crystal & space group & method & density [g cm⁻³] & formation energy with respect to competing phases [meV per atom] & cohesive energy per atom [eV/atom] \\
\hline
ClEu$_2$H$_3$S$_3$ & Pm, monoclinic & r2SCAN meta-GGA & 3.82 & 56 & 3.70 \\
potassium hexafluoroyttrate & P2$_1$/c, monoclinic & r2SCAN meta-GGA & 2.87 & 22 & 4.77 \\